Q: What does HSE06 hybrid DFT give for Ca2Sb2O7 (calcium pyroantimonate) in P2_1?
A: The calculated smallest direct gap is 2.088 eV.

Q: What does r²SCAN+D3(BJ) give for Sc2S2Se in R-3m?
A: The calculated smallest direct gap is 2.572 eV.

Q: What does sX-LDA give for CsAg2RhF6 in R-3?
A: The calculated smallest direct gap is 4.389 eV.

Q: What does HSEsol give for the (100) Ra2TeF2 surface in I4/mmm (8.9 Å film)?
A: The calculated smallest direct gap is 1.195 eV.

Task: estimate the HSE06 hybrid DFT result for ordered Mg0.4Cd0.2Zn0.4Se in I-4m2 (+3.6% uniaxial strain along [100], other dimensions held).
Answer: calculated smallest direct gap 2.340 eV, energy relative to the unstrained cell 8.333 meV/atom and uniaxial stress, positive in tension 2.981 GPa

Q: What does HSE06+D3 give for Pt4S3Se5 in Cm?
A: The calculated smallest direct gap is 0.767 eV.

Task: estimate the LAK result for Be8CoIrAl2 in P-4m2 (-0.5% uniaxial strain along [100]).
Answer: calculated smallest direct gap 0.721 eV

Q: What does evGW0@r²SCAN give for InBN2 in I-42d?
A: The calculated smallest direct gap is 3.044 eV.

Q: What does DD-r²SCANH give for Cs2TlVSe4 in I-42m (at 2 GPa)?
A: The calculated smallest direct gap is 2.692 eV.

Q: What does GW (G₀W₀@HSE06) give for Tl3VO4 (thallium(I) orthovanadate) in Imm2?
A: The calculated smallest direct gap is 4.247 eV.

Q: What does RS-DDH+SOC give for Lu2OSeF2 in R-3m?
A: The calculated smallest direct gap is 4.132 eV.

Task: estimate the r2SCAN meta-GGA result for Ba2Al2O5 in P4/mmm (at 10 GPa).
Answer: calculated smallest direct gap 1.488 eV